tetragonal SrY2O2 [I4/mmm] by PBEsol => cell volume V 269.8 Å³, number of atoms in the cell 10
Mn3Ni2IrSi6 [C2/m] by SevenNet-0 (machine-learned potential) => cell volume V (24 atoms) 277.1 Å³, volume per atom 11.55 Å³
cubic Li2AgAl [Fm-3m] by PBE => cell volume V (16 atoms) 246.4 Å³
orthorhombic TaMnH [Amm2] by PBEsol => cell volume V (Z = 2) 61.22 Å³
tetragonal Ti3Ga [I4/mmm] by r2SCAN => cell volume V (Z = 2) 129.8 Å³
PbSb2O6-type CaSb2O6 [P-31m] by MACE-MPA-0 (machine-learned potential) => cell volume V 125.0 Å³, number of atoms in the cell 9
orthorhombic Zr5In3 [Cmmm] by HSE12s => cell volume V 357.1 Å³, number of formula units Z 2
YScAl2N4 [C2/m] by LDA => cell volume V (16 atoms) 165.6 Å³